Br2 Cs2 O1 Rb2 (#139); LC-ωPBE; theoretical band-gap energy: 6.53 eV